Computed values

SiTe2 [P63/mmc] by LDA+SOC → energy relative to the octahedral (1T) structure 170.2 meV/atom